First-principles data

Q: What does DFT (r2SCAN) give for Pt4Sr3Zn4 in #71?
A: The ε2^inter(0.5 eV) is 60, the ε2^inter(0.75 eV) is 34, the ε2^inter(1 eV) is 25, the ε2^inter(1.25 eV) is 20, the ε2^inter(1.5 eV) is 17 and the ε2^inter(2 eV) is 16.

Q: What does DFT (r2SCAN) give for ZrCrP in P4/nmm?
A: The ε2^inter(0.5 eV) is 55, the ε2^inter(0.75 eV) is 45, the ε2^inter(1 eV) is 47, the ε2^inter(1.25 eV) is 44, the ε2^inter(1.5 eV) is 27 and the ε2^inter(2 eV) is 20.

Task: estimate the DFT (r2SCAN) result for TiRhPtSn in I-4m2.
Answer: ε2^inter(3 eV) 21 and ε2^inter(5 eV) 7.4

Task: estimate the DFT (r2SCAN) result for Ir2La2Sn in #71.
Answer: ε2^inter(0.5 eV) 48, ε2^inter(0.75 eV) 29, ε2^inter(1 eV) 25, ε2^inter(1.25 eV) 22, ε2^inter(1.5 eV) 27 and ε2^inter(2 eV) 14

Task: estimate the DFT (r2SCAN) result for Al5Cu5Sr2 in #38.
Answer: ε2^inter(3 eV) 13 and ε2^inter(5 eV) 5.0

Task: estimate the DFT (r2SCAN) result for ThRu2 in Fd-3m.
Answer: ε2^inter(3 eV) 22 and ε2^inter(5 eV) 12

Q: What does DFT (r2SCAN) give for MgPd2Au in P4/mmm?
A: The ε2^inter(0.5 eV) is 23, the ε2^inter(0.75 eV) is 19, the ε2^inter(1 eV) is 12, the ε2^inter(1.25 eV) is 14, the ε2^inter(1.5 eV) is 17 and the ε2^inter(2 eV) is 22.

Task: estimate the DFT (r2SCAN) result for TmPt2 in Fd-3m.
Answer: ε2^inter(3 eV) 13 and ε2^inter(5 eV) 5.9

Task: estimate the DFT (r2SCAN) result for Al7AuSr2 in #99.
Answer: ε2^inter(3 eV) 19 and ε2^inter(5 eV) 4.3

Task: estimate the DFT (r2SCAN) result for Al4Ra in #139.
Answer: ε2^inter(3 eV) 18 and ε2^inter(5 eV) 3.8

Task: estimate the DFT (r2SCAN) result for CaSr3Zn4 in #123.
Answer: ε2^inter(3 eV) 4.0 and ε2^inter(5 eV) 4.3

Q: What does DFT (r2SCAN) give for GePtU in #44?
A: The ε2^inter(3 eV) is 15 and the ε2^inter(5 eV) is 11.